compound; symmetry; functional; electron occupation of the 3d subshell per vanadium atom; vanadium 3d band centre (filled states only, Fermi level at zero) [eV]; electron occupation of the 3p subshell per aluminum atom; aluminum 3p band centre (filled states only, Fermi level at zero) [eV]
VAl10; Fd-3m; r2SCAN; 4.3; -1.97; 2.1; -4.15